First-principles data

Crystal & Symmetry & Method & Calculated bandgap [eV] \\
\hline
SrBi7V8O32 & P1 & HSE06 hybrid DFT & 1.15 \\
LiCa2PuO6 & P21/c & HSE06 hybrid DFT & 3.16 \\